DFT results

HISS run on triclinic SrAg2GeS3Se (space group P1, triclinic) finished: directionally averaged hole effective mass (harmonic mean) = 0.420 m_e
rev-vdW-DF2 run on rhombohedral Ag2SnCl6 (space group R-3, rhombohedral), -3% biaxial strain in the (0001) plane, other dimensions held (remark: doubtful) finished: directionally averaged hole effective mass (harmonic mean) = 1.649 m_e
LDA run on Ag2AlAsS4 (space group P1) finished: directionally averaged hole effective mass (harmonic mean) = 0.962 m_e
PBEsol run on Be3CdHg3S7 (space group R3m), -1% uniaxial strain along [0001] finished: directionally averaged hole effective mass (harmonic mean) = 0.251 m_e, elastic strain energy = 0.782 meV/atom, stress along the uniaxial loading direction (positive for tension) = -1.194 GPa
LDA run on orthorhombic GaB3N4 (space group Imm2, orthorhombic), at 4 GPa (remark: doubtful) finished: directionally averaged hole effective mass (harmonic mean) = 0.761 m_e
PBEsol run on rhombohedral Mg3HgZnS5 (space group R3m, rhombohedral) finished: directionally averaged hole effective mass (harmonic mean) = 0.458 m_e
PBEsol run on tetragonal ZnAl2SnN4 (space group I-42m, tetragonal) finished: directionally averaged hole effective mass (harmonic mean) = 0.429 m_e, shear modulus (VRH average) = 88.47 GPa, E_VRH = 227.0 GPa, elastic tensor component C11 = 239.0 GPa, elastic tensor component C12 = 141.4 GPa